First-principles data

- hexagonal praseodymium hydroxide: r²SCAN gravimetric heat capacity at constant volume (298 K) 0.593 kJ/(kg K)
- Sr2FeO3 (Immm, orthorhombic): r2SCAN+U gravimetric heat capacity at constant volume (298 K) 0.463 kJ/(kg K)
- Mn2(HPO3)F2 (Pnma, orthorhombic): r2SCAN+U gravimetric heat capacity at constant volume (298 K) 0.689 kJ/(kg K)
- CuInZrS3 (P21/m, monoclinic): r²SCAN gravimetric heat capacity at constant volume (298 K) 0.381 kJ/(kg K)
- BaTeSe (Cc, monoclinic): r2SCAN+rVV10 gravimetric heat capacity at constant volume (298 K) 0.213 kJ/(kg K)
- Sr2YGaS5 (Cmc21, orthorhombic): r²SCAN gravimetric heat capacity at constant volume (298 K) 0.420 kJ/(kg K)
- SnBrCl (Pnma): r2SCAN+rVV10 gravimetric heat capacity at constant volume (298 K) 0.311 kJ/(kg K)
- RbNbF6 (rubidium hexafluoroniobate) (R-3, rhombohedral): r²SCAN gravimetric heat capacity at constant volume (298 K) 0.574 kJ/(kg K)
- Ag2SnF7 (C2/c, monoclinic): r²SCAN gravimetric heat capacity at constant volume (298 K) 0.464 kJ/(kg K)
- YBr3 (R-3): r2SCAN+rVV10 gravimetric heat capacity at constant volume (298 K) 0.294 kJ/(kg K)
- VSb3(PO4)6 (P1, triclinic): r2SCAN+U gravimetric heat capacity at constant volume (298 K) 0.546 kJ/(kg K)
- orthorhombic YMnO3 (Pnma): r2SCAN+U gravimetric heat capacity at constant volume (298 K) 0.510 kJ/(kg K)